First-principles data

MACE-MPA-0 (machine-learned potential) run on FeScO3 (iron scandium oxide) [#155] (remark: not the ground state) finished: unit-cell volume (hexagonal axes) = 341.9 Å³, number of formula units Z = 6, volume per atom = 11.40 Å³